First-principles data

1. Bi4RhNi [P2_1/c]: r2SCAN+rVV10 unit-cell volume 289.3 Å³, number of formula units Z 2